| Compound | Space group | Functional | Remark | Result | experiment |
|---|---|---|---|---|---|
| AgI-IV | - | r²SCAN+rVV10 | - | isochoric heat capacity C$_V$ at T = 50 K 34.4 J/(mol K); isochoric heat capacity C$_V$ at T = 100 K 44.8 J/(mol K); isochoric heat capacity C$_V$ at T = 200 K 48.4 J/(mol K); isochoric heat capacity C$_V$ at T = 298 K 49.2 J/(mol K); isochoric heat capacity C$_V$ at T = 600 K 49.8 J/(mol K); isochoric heat capacity C$_V$ at T = 1000 K 49.8 J/(mol K) | AgI (β, P63mc): heat capacity 56.8 J/(mol K) (single crystal) |
| Ba2AuO2F | R-3m | DFT-PBEsol | - | min. optical phonon freq. at Γ (imag. as negative) 45.38 1/cm; average electronic part of the relative permittivity 3.758; linear CTE α$_{avg}$ (300 K) 18.83 ppm/°C; mean Gruneisen parameter ⟨γ⟩ (300 K) 1.420; C$_p$ at 300 K 137.64 J/(mol K); entropy at 298.15 K 222.66 J/(mol K) | - |
| Pd12Sn3As | P4/mmm | DFT-r2SCAN | - | energy above the convex hull 48 meV atom⁻¹; atomization energy per atom 4.29 eV/atom; density of states at the Fermi level 0.22 per eV per atom; γ$_{band}$ 8.3 mJ/(mol K²); mass per unit volume 11.22 g/cm³; heat of formation with spin-orbit effects included -0.415 eV/atom | - |
| hexagonal TaMoPt$_6$ | P$\bar{6}$m2 | PBEsol+DMFT | - | Sommerfeld coefficient γ 11.088 mJ/(mol K²) | - |
| trigonal Y$_2$HfP$_3$ | P$\bar{3}$m1 | DFT-r2SCAN | - | energy above the convex hull 10 meV atom⁻¹; atomization energy per atom 5.84 eV/atom; density of states at the Fermi level 0.23 per eV per atom; γ$_{band}$ 3.24 mJ/(mol K²); mass per unit volume 5.94 g/cm³; heat of formation with spin-orbit effects included -1.715 eV/atom | - |
| tetragonal TiCoPtAl | I$\bar{4}$m2 | PBEsol+DMFT | - | Sommerfeld coefficient γ 4.348 mJ/(mol K²) | - |
| non-crystalline Hf$_{17.5}$La$_{10.6}$Al$_{8.4}$O$_{63.5}$ | - | r²SCAN+rVV10 | a learned potential made the glass | vibrational entropy S$_{vib}$ at 300 K 2.48 k_B per atom; zero point energy E$_{ZP}$ 67.5 meV atom⁻¹ | - |
| alpha-WB | - | PBEsol+SOC | - | Δ$_{SC}$ 0.17 meV; relative variation of the superconducting energy gap Δ 50 %; London magnetic penetration depth 43 nm; coherence length 550 nm; phonon-enhanced Sommerfeld coefficient 2.0 mJ/(K² mol of formula units); density of states at the Fermi level for both spins 0.30 per eV per atom | Sommerfeld coefficient 2.12 mJ/(mol K²) |